Computed values

Sn2Ge3Si3 in Cm; GFN1-xTB (tight binding); volume of the unit cell: 401.7 Å³; number of atoms in the cell: 16
SrCu2Sn2 in C2/m; HSEsol+SOC; conventional cell volume: 217.7 Å³; number of atoms in the cell: 10; volume per atom: 21.77 Å³